Calculated properties

Ir6Zn3ZrAl2 [Immm] ((100)-plane biaxial strain: -0.75%) was studied in DFT (r2SCAN), where its maximum first-shell bond length around zirconium equals 3.033 Å and its strain perpendicular to the (100) plane equals 0.605 %.
Within DFT (r2SCAN), Hf3ZrC2 [Pm] (+1% [010] uniaxial strain) is found to have a maximum first-shell bond length around zirconium of 2.314 Å and an average transverse strain of -0.267 %.
Within DFT (r2SCAN), ZrTi2PdNi3P4 [Pm] ((001)-plane biaxial strain: -1.5%) is found to have a maximum first-shell bond length around zirconium of 2.944 Å and a strain perpendicular to the (001) plane of 1.214 %.